Calculated properties

Crystal & Space group & Functional & Remark & Result \\
\hline
tetragonal InMg2LaGe & I4mm, #107 & r2SCAN & metallic, and in good metals electrons carry most of the heat & B/G 1.75; longitudinal wave speed c_L 4.43 km s⁻¹; transverse acoustic velocity 2.52 km s⁻¹; average sound velocity 2.81 km s⁻¹; Debye characteristic temperature 288 K; minimum lattice thermal conductivity κ_min 0.63 W/(m K) \\
La2TeSeO6F2 & P1 & r2SCAN & doubtful & CBM effective mass 2.35 mₑ \\